{"compound": "SnPt3Ge2", "space_group": "P6/mmm", "system": "on the lattice of SnCo3Ge2", "method": "DFT-PBEsol", "electronic density of states near the Fermi level (within about 0.2 eV) [states/eV per atom]": 0.526}
{"compound": "In3Al2N2As3", "space_group": "R3m", "system": "-1.2% biaxial strain in the (0001) plane", "method": "DFT-r2SCAN", "electronic density of states near the Fermi level (within about 0.2 eV) [states/eV per atom]": 0.070, "E_strain [meV atom⁻¹]": 3.296, "mean in-plane normal stress in the tension-positive convention [GPa]": -2.071}